{"formula": "Na3Sr2EuBiAs2", "sg": "Amm2", "xc": "HSE06", "computed electronic band gap [eV]": 0.93}
{"formula": "rhombohedral FeRb2Se2O6", "sg": "R-3m", "case": "Ag substituting for Fe, 1 in 4", "xc": "r2SCAN+rVV10", "net spin magnetic moment per cell [μB]": 13, "largest local magnetic moment (spin contribution) [μB]": 3.792}
{"formula": "orthorhombic MnCa2S3", "sg": "Pnma", "xc": "r2SCAN", "VB1–VB2 splitting in the spin channel of the VBM [eV]": 0.00}
{"formula": "orthorhombic RuZr2Si2", "sg": "Immm", "case": "-0.5% uniaxial strain along [001]", "xc": "PET-OMat-S (machine-learned potential)", "remark": "without LO-TO splitting", "ω_max(Γ) [cm⁻¹]": 421}
{"formula": "orthorhombic antimony selenide", "xc": "r2SCAN+rVV10 shifted to the HSE06 gap", "computed onset–gap separation (E_onset − E_gap) [eV]": 0.41, "direct absorption onset at α = 10 μm⁻¹ [eV]": 2.23, "α at 589 nm (direct transitions only) [per μm]": 7.4, "ideal PCE at 0.5 μm absorber thickness (direct transitions only) [%]": 21.5}
{"formula": "monoclinic silver tetrachloroaurate", "sg": "C2/c", "case": "Sr substituting for Ag", "xc": "r2SCAN+rVV10 with HSE06 band edges", "remark": "further charges may be stable", "unpaired electron count at charge +1": 0.00, "unpaired electron count at charge 0": 1}
{"formula": "ScPd2Ga", "sg": "Cmcm", "xc": "HSE06", "density of electronic states g(E) within roughly 0.2 eV on either side of the Fermi level [states/eV per atom]": 0.365}
{"formula": "Fm-3m CaF2(110) on Fdd2 Au2O3(010), fit 2", "xc": "r2SCAN+rVV10 with HSE06 band edges", "valence band step from Au2O3 to CaF2 [eV]": -2.44, "conduction band step from Au2O3 to CaF2 [eV]": 4.55}
{"formula": "monoclinic NpRb2O2Br4", "sg": "C2/m", "xc": "r2SCAN+rVV10", "E_hull [meV per atom]": 9, "cohesive energy per atom [eV atom⁻¹]": 4.16, "theoretical density [g cm⁻³]": 4.68, "formation energy with SOC [eV atom⁻¹]": -2.150}
{"formula": "tetragonal ZnIr3Fe2", "sg": "P4/mmm", "xc": "r2SCAN", "density of states at the Fermi level with spin-orbit coupling [per eV per atom]": 0.35, "cohesive energy Ec including the spin-orbit interaction [eV atom⁻¹]": 5.17}
{"formula": "triclinic Ba3Si2B6O16", "sg": "P-1", "case": "at 300 K", "xc": "r2SCAN", "median phonon MFP for thermal transport [nm]": 20, "median phonon group velocity (heat-carrying modes) [km s⁻¹]": 2.9, "median relaxation time τ of the heat carriers [ps]": 7.6}
{"formula": "tetragonal AlSr2BaO4F", "sg": "I4/mcm", "case": "vacancy on the Ba sublattice", "xc": "r2SCAN with HSE06 band edges", "E(2-/1-) - E_VBM [eV]": 1.41, "E_CBM - E(2-/1-) [eV]": 4.71}
{"formula": "rhombohedral InLaNa2Cl6", "sg": "R3", "xc": "HSE06", "computed min. direct gap [eV]": 4.58, "computed fundamental gap including spin–orbit effects [eV]": 4.49}
{"formula": "CaTa2O6", "sg": "C2/m", "case": "(010) surface, 3.8 Å film", "xc": "MACE-MPA-0+D3(BJ) (machine-learned potential)", "specific surface energy [J/m²]": 0.97}
{"formula": "V2MoO8", "sg": "C2/m", "case": "(201) surface, ending in half a plane of MoO over O, from the bulk band edges", "xc": "r2SCAN", "valence band maximum below the vacuum level [eV]": 6.95}
{"formula": "monoclinic In2Zn2Mg3", "sg": "C2/m", "xc": "r2SCAN", "absolute value of eQV_zz/h at the indium nucleus [MHz]": 132, "highest zero-field quadrupole resonance frequency of the In nuclei [MHz]": 22.0}
{"formula": "hexagonal Ti3ScO6", "sg": "P-62m", "xc": "r2SCAN+U", "magnetic moment [μB per atom]": 0.00}
{"formula": "triclinic C4H20MnN2O10S2", "sg": "P-1", "xc": "r2SCAN+U+rVV10 and HSE06", "frequency ω of the strongest infrared-active mode [cm⁻¹]": 2916, "maximum IR mode intensity [km/mol]": 4321, "total IR intensity [km/mol]": 30714, "highest polar LO phonon frequency [cm⁻¹]": 3503}
{"formula": "orthorhombic ZnZr3S", "sg": "Cmcm", "xc": "r2SCAN", "DOS(EF) [per eV per atom]": 0.86}
{"formula": "triclinic Nb2TaTi4Hf2", "sg": "P-1", "xc": "r2SCAN", "density of states at the Fermi level with spin-orbit coupling [per eV per atom]": 1.02, "cohesive energy Ec including the spin-orbit interaction [eV atom⁻¹]": 5.58}
{"formula": "Ag2PbSiS4", "sg": "I222", "xc": "r2SCAN shifted to the HSE06 gap with spin–orbit coupling", "refractive index at 589 nm for light polarized along a": 3.04, "refractive index n along [010] at λ = 589 nm": 3.00, "refractive index nc at 589 nm": 3.08}
{"formula": "trigonal SrCsAsBr6", "sg": "P312", "xc": "r2SCAN+rVV10", "computed electronic band gap [eV]": 3.42}
{"formula": "cubic nickel oxide", "sg": "Fm-3m", "case": "double counting: following, bands: r2scan, kelvin: 600", "xc": "r2SCAN+DMFT at 600 K with no U on the anions", "relative DMFT spectral weight of the magnetic ions at the poorer gap edge (taken as 0 for no gap or a gap set by a wide band) [%]": 0.00}
{"formula": "rhombohedral PaRbAs2O6", "sg": "R-3", "xc": "r2SCAN", "number of 4s electrons per arsenic atom in filled states": 1.3, "occupied As 4s band centre relative to the VBM [eV]": -6.85, "number of 4p electrons per arsenic atom in filled states": 1.8, "occupied As 4p band centre relative to the VBM [eV]": -3.52, "number of 2p electrons per oxygen atom in filled states": 4.8, "occupied O 2p band centre relative to the VBM [eV]": -2.67}